compound  space group  theory  magnetic moment [μ_B/atom]
MoPo₂Se₂  P6̄m2  r2SCAN+rVV10  0.00